Formula	Space group	Functional	Remark	Result
Li3N	Pm-3m	r2SCAN	-	unit cell volume 57.75 Å³; number of atoms in the cell 4; volume per atom 14.44 Å³
LiAgO$_2$	Pnma, No. 62	r2SCAN+rVV10	-	cell volume 178.7 Å³; number of atoms in the cell 16
GaAl$_4$P$_2$As$_3$	Imm2, No. 44	r2SCAN	-	unit cell volume 436.9 Å³; number of formula units Z 2
LaLuAl$_2$O$_6$	R32, No. 155	PBE	-	unit cell volume (hexagonal axes) 323.2 Å³; number of formula units Z 3
YAuSi	P63/mmc	HSE06	-	volume of the unit cell 123.7 Å³; number of atoms in the cell 6
HgMg$_2$SeTe$_2$	I-4m2, No. 119	LDA	-	unit cell volume (12 atoms) 360.8 Å³; volume per atom 30.06 Å³
Pt$_4$Cu$_3$	R-3m, No. 166	r2SCAN+rVV10	-	unit-cell volume (hexagonal axes, Z = 3) 287.7 Å³; volume per atom 13.70 Å³
β-iron selenide	P4/nmm, No. 129	PBE+U	-	unit cell volume (Z = 2) 110.3 Å³; volume per atom 27.58 Å³
ZrSnGe	Cmcm, No. 63	r2SCAN	-	unit-cell volume 3508 Å³; number of atoms in the cell 156
CsCl-type nickel monoaluminide	-	r2SCAN	-	unit cell volume (2 atoms) 23.40 Å³
RuAlGa	Fdd2	PET-OMat-S+D3(BJ) (machine-learned potential)	-	unit-cell volume 329.9 Å³; number of atoms in the cell 24
Pt6PbSn	I4/mmm	r2SCAN	-	volume of the unit cell (Z = 4) 593.0 Å³
Sn$_2$GePb$_5$	Pm, No. 6	PBEsol	-	cell volume V 297.5 Å³; number of formula units Z 1
KSn$_4$P$_3$O$_{12}$	R3c, No. 161	SevenNet-l3i5 (machine-learned potential)	doubtful: this method may have relaxed the cell to another structure than the given one	cell volume (hexagonal axes) 2222 Å³; number of formula units Z 6; volume per atom 18.51 Å³
TaAl$_2$Cu	P4/mmm, No. 123	SG4	-	unit cell volume (4 atoms) 58.40 Å³; volume per atom 14.60 Å³
Al$_2$Ga$_2$Sb$_3$P	Cmm2, No. 35	rev-vdW-DF2	-	volume of the conventional unit cell 434.1 Å³; number of atoms in the cell 16
AuIn$_2$	I4/mcm, No. 140	HSE06	-	unit-cell volume 267.1 Å³; number of atoms in the cell 12
LuSc$_3$AlN$_5$	R3m, No. 160	MACE-MPA-0 (machine-learned potential)	-	cell volume V (hexagonal axes) 338.0 Å³; number of formula units Z 3
RuPdNiSi$_6$	I4mm, No. 107	PBE	-	unit cell volume 268.1 Å³; number of formula units Z 2
BaAg$_2$SnTe$_4$	I222, No. 23	r2SCAN+rVV10	-	volume of the unit cell 536.0 Å³; number of formula units Z 2
Li$_3$AgF$_4$	Im-3m, No. 229	SevenNet-0 (machine-learned potential)	-	unit cell volume (16 atoms) 173.4 Å³
Fe$_7$NiN$_2$	I4/mmm, No. 139	PET-OMat-S (machine-learned potential)	-	volume of the conventional unit cell 214.8 Å³; number of atoms in the cell 20; volume per atom 10.74 Å³
B$_5$N$_3$P$_2$	Cm, No. 8	PET-OMAD-S (machine-learned potential)	-	unit cell volume (20 atoms) 198.4 Å³
intermetallic WMoIr₂Co₄	Amm2, orthorhombic	MACE-MPA-0 (machine-learned potential)	-	unit cell volume 204.1 Å³; number of formula units Z 2; volume per atom 12.76 Å³
In4PBi3	P-43m	optB88-vdW	-	cell volume V 295.1 Å³; number of formula units Z 1
CoB (cobalt monoboride)	I4$_1$/amd, No. 141	TPSS	-	cell volume 122.6 Å³; number of atoms in the cell 16; volume per atom 7.663 Å³
NaGeO(AsO$_4$)	C2/c, No. 15	r2SCAN	-	conventional cell volume (32 atoms) 354.2 Å³
L12 Pd$_3$Sn	-	LDA	-	volume of the unit cell (Z = 1) 61.08 Å³
Sn$_6$S$_2$SeTe$_3$	C2/m, No. 12	r2SCAN	-	unit cell volume 686.7 Å³; number of atoms in the cell 24
Sb2Te3	Pnma	PBE+D3(BJ)	-	unit cell volume 632.9 Å³; number of formula units Z 4; volume per atom 31.65 Å³
double perovskite LiSr$_2$OsO$_6$	-	r2SCAN	-	unit-cell volume 241.2 Å³; number of atoms in the cell 20
GaGe	F-43m	r2SCAN	-	cell volume V (Z = 4) 186.0 Å³; volume per atom 23.25 Å³